Crystal & Space group & Method & Result \\
\hline
Rh3IrB3 & R-3 & r2SCAN & rhodium 4d occupation number per atom 8.2; rhodium 4d band centre (filled states only, Fermi level at zero) -3.10 eV; iridium 5d occupation number per atom 7.8; iridium 5d band centre (filled states only, Fermi level at zero) -4.18 eV; boron 2p occupation number per atom 2.4; boron 2p band centre (filled states only, Fermi level at zero) -5.40 eV \\
intermetallic Mg$_4$CuIn & No. 15 & r2SCAN & ρλ product along the least favorable axis 17.6 ×10⁻¹⁶ Ω m² \\
ErBi$_2$O$_4$Cl & No. 123 & r2SCAN & high-frequency edge of the phonon DOS 600 cm^-1; mean vibrational frequency 261 cm^-1; Debye temperature Θ$_D$ based on the mean phonon frequency ⟨ω⟩ 501 K; largest phonon DOS gap 0 cm^-1; energy of zero-point lattice vibrations 48.6 meV/atom; isochoric specific heat capacity (298 K) 0.247 kJ/(kg K) \\
YPtAsO & No. 129 & r2SCAN & total DOS at the Fermi energy calculated with SOC 0.36 per eV per atom \\